orthorhombic AlGa2NAs2 (space group #44); HSE; volume of the unit cell (12 atoms) 216.9 Å³
cubic Fe (space group #225); SevenNet-l3i5 (machine-learned potential); unit cell volume (4 atoms) 42.63 Å³
orthorhombic Cs2ZnSiO4 (space group #42); r2SCANh; unit cell volume 659.8 Å³; number of atoms in the cell 32; volume per atom 20.62 Å³
tetragonal LaMgGeSi (space group #141); r²SCAN; unit cell volume (Z = 8) 706.2 Å³
orthorhombic BaZn2P2 (space group #69); r²SCAN; unit cell volume 410.6 Å³; number of atoms in the cell 20
Mg4PtF12 (space group P21212); r²SCAN; unit cell volume 404.9 Å³; number of formula units Z 2
trigonal BaMgZn2Ga2 (space group #164); r²SCAN; unit cell volume (Z = 1) 132.7 Å³
rhombohedral BaSr2TiMoO8 (space group #160); PET-MAD-S 1.6 (machine-learned potential); unit cell volume (hexagonal axes) 614.0 Å³; number of formula units Z 3